Formula, Symmetry, Functional, Result
K4PtNiH4, P4/mmm, PBEsol, unit-cell volume (10 atoms) 194.1 Å³; volume per atom 19.41 Å³
F₂NTa, "Imma, No. 74", r2SCAN+rVV10, unit-cell volume (16 atoms) 189.3 Å³